amorphous Sb8Te82Se10 by r2SCAN+rVV10 (remark: a learned potential made the glass) -> vibrational specific heat (harmonic, T = 500 K) 0.202 kJ/(kg K), vibrational specific heat (harmonic, T = 600 K) 0.203 kJ/(kg K)